Calculated properties

Compound  Symmetry  Case  Functional  Calculated smallest direct gap [eV]
BaSbH  P1  -3% biaxial strain in the (010) plane  r2SCAN  0.720
C7H7ClO4  P-1  +4.5% biaxial strain in the (010) plane  DSH  5.922